Calculated properties

## rhombohedral thallium dysprosium indium iodide (Tl<sub>2</sub>DyInI<sub>6</sub>) in No. 146
r2SCAN+rVV10 results
electric field gradient V<sub>zz</sub> at In: 1.78 ×10²¹ V/m²
In-site field-gradient asymmetry parameter: 0.00
absolute value of the nuclear quadrupole coupling constant of indium: 33.1 MHz
highest zero-field quadrupole resonance frequency of the In nuclei: 5.52 MHz

## orthorhombic La-Rh-Bi compound LaRh<sub>2</sub>Bi<sub>3</sub> in No. 26
r2SCAN meta-GGA results
electric field gradient V<sub>zz</sub> at La: 5.14 ×10²¹ V/m²
La-site field-gradient asymmetry parameter: 1
absolute value of the nuclear quadrupole coupling constant of lanthanum: 25.6 MHz
highest zero-field quadrupole resonance frequency of the La nuclei: 4.90 MHz

## ilmenite-type zinc metatitanate in No. 148
r2SCAN meta-GGA results
electric field gradient V<sub>zz</sub> at Zn: 2.11 ×10²¹ V/m²
Zn-site field-gradient asymmetry parameter: 0.00
absolute value of the nuclear quadrupole coupling constant of zinc: 6.24 MHz
highest zero-field quadrupole resonance frequency of the Zn nuclei: 1.87 MHz
electric field gradient V<sub>zz</sub> at Ti: 2.84 ×10²¹ V/m²
Ti-site field-gradient asymmetry parameter: 0.00

## orthorhombic barium strontium tungsten nitride (BaSr<sub>2</sub>WN<sub>4</sub>) in No. 61
r2SCAN meta-GGA results
electric field gradient V<sub>zz</sub> at Ba: 7.89 ×10²¹ V/m²
Ba-site field-gradient asymmetry parameter: 0.78
absolute value of the nuclear quadrupole coupling constant of barium: 45.0 MHz
highest zero-field quadrupole resonance frequency of the Ba nuclei: 24.7 MHz
electric field gradient V<sub>zz</sub> at W: -4.82 ×10²¹ V/m²
W-site field-gradient asymmetry parameter: 0.63

## LaAu10Al2 in Fmmm
r2SCAN meta-GGA results
electric field gradient V<sub>zz</sub> at La: 7.26 ×10²¹ V/m²
La-site field-gradient asymmetry parameter: 0.08
absolute value of the nuclear quadrupole coupling constant of lanthanum: 36.1 MHz
highest zero-field quadrupole resonance frequency of the La nuclei: 7.74 MHz
electric field gradient V<sub>zz</sub> at Al: 0.43 ×10²¹ V/m²
Al-site field-gradient asymmetry parameter: 0.86

## tetragonal Mg-Pd-Ag compound Mg<sub>4</sub>PdAg in No. 123
r2SCAN meta-GGA results
electric field gradient V<sub>zz</sub> at Ag: -1.42 ×10²¹ V/m²
Ag-site field-gradient asymmetry parameter: 0.00

## orthorhombic Sr-Au-Al compound Sr<sub>3</sub>Au<sub>4</sub>Al<sub>4</sub> in No. 71
r2SCAN meta-GGA results
electric field gradient V<sub>zz</sub> at Al: 1.16 ×10²¹ V/m²
Al-site field-gradient asymmetry parameter: 0.45
absolute value of the nuclear quadrupole coupling constant of aluminum: 4.11 MHz
highest zero-field quadrupole resonance frequency of the Al nuclei: 1.19 MHz

## tetragonal CuLaGeF in No. 129
r2SCAN meta-GGA results
electric field gradient V<sub>zz</sub> at La: 2.53 ×10²¹ V/m²
La-site field-gradient asymmetry parameter: 0.00
absolute value of the nuclear quadrupole coupling constant of lanthanum: 12.6 MHz
highest zero-field quadrupole resonance frequency of the La nuclei: 2.70 MHz
electric field gradient V<sub>zz</sub> at Cu: 0.28 ×10²¹ V/m²
Cu-site field-gradient asymmetry parameter: 0.00

## tetragonal Hf-Mn-Au compound HfMnAu<sub>4</sub> in No. 123
r2SCAN meta-GGA results
electric field gradient V<sub>zz</sub> at Hf: -7.47 ×10²¹ V/m²
Hf-site field-gradient asymmetry parameter: 0.00
absolute value of the nuclear quadrupole coupling constant of hafnium: 608 MHz
highest zero-field quadrupole resonance frequency of the Hf nuclei: 130 MHz
electric field gradient V<sub>zz</sub> at Mn: -0.63 ×10²¹ V/m²
Mn-site field-gradient asymmetry parameter: 0.00

## tetragonal Sc-Cu compound ScCu<sub>8</sub> in No. 139
r2SCAN meta-GGA results
electric field gradient V<sub>zz</sub> at Sc: -2.61 ×10²¹ V/m²
Sc-site field-gradient asymmetry parameter: 0.00
absolute value of the nuclear quadrupole coupling constant of scandium: 13.9 MHz
highest zero-field quadrupole resonance frequency of the Sc nuclei: 2.97 MHz

## ThGa2 in I41/amd
r2SCAN meta-GGA results
electric field gradient V<sub>zz</sub> at Th: -1.71 ×10²¹ V/m²
Th-site field-gradient asymmetry parameter: 0.00
absolute value of the nuclear quadrupole coupling constant of thorium: 128 MHz
highest zero-field quadrupole resonance frequency of the Th nuclei: 38.5 MHz
electric field gradient V<sub>zz</sub> at Ga: -2.25 ×10²¹ V/m²
Ga-site field-gradient asymmetry parameter: 0.19

## tetragonal Hf-Zr-Pd compound HfZrPd in No. 129
r2SCAN meta-GGA results
electric field gradient V<sub>zz</sub> at Hf: 9.49 ×10²¹ V/m²
Hf-site field-gradient asymmetry parameter: 0.00
absolute value of the nuclear quadrupole coupling constant of hafnium: 774 MHz
highest zero-field quadrupole resonance frequency of the Hf nuclei: 166 MHz
electric field gradient V<sub>zz</sub> at Zr: 2.99 ×10²¹ V/m²
Zr-site field-gradient asymmetry parameter: 0.00

## rhombohedral iron cobalt aluminum silicide (Fe<sub>4</sub>Co<sub>8</sub>AlSi<sub>3</sub>) in No. 166
r2SCAN meta-GGA results
electric field gradient V<sub>zz</sub> at Al: 0.26 ×10²¹ V/m²
Al-site field-gradient asymmetry parameter: 0.00
absolute value of the nuclear quadrupole coupling constant of aluminum: 0.917 MHz
highest zero-field quadrupole resonance frequency of the Al nuclei: 0.275 MHz

## orthorhombic barium cadmium arsenide (Ba<sub>2</sub>CdAs<sub>2</sub>) in No. 36
r2SCAN+rVV10 results
electric field gradient V<sub>zz</sub> at Cd: -5.12 ×10²¹ V/m²
Cd-site field-gradient asymmetry parameter: 0.78

## orthorhombic hafnium ruthenium silicide (Hf<sub>2</sub>RuSi<sub>2</sub>) in No. 71
r2SCAN meta-GGA results
electric field gradient V<sub>zz</sub> at Hf: 5.17 ×10²¹ V/m²
Hf-site field-gradient asymmetry parameter: 0.37
absolute value of the nuclear quadrupole coupling constant of hafnium: 422 MHz
highest zero-field quadrupole resonance frequency of the Hf nuclei: 89.1 MHz
electric field gradient V<sub>zz</sub> at Ru: 3.18 ×10²¹ V/m²
Ru-site field-gradient asymmetry parameter: 0.58

## tetragonal tristrontium aluminate in No. 139
r2SCAN meta-GGA results
electric field gradient V<sub>zz</sub> at Al: 0.62 ×10²¹ V/m²
Al-site field-gradient asymmetry parameter: 0.00
absolute value of the nuclear quadrupole coupling constant of aluminum: 2.21 MHz
highest zero-field quadrupole resonance frequency of the Al nuclei: 0.662 MHz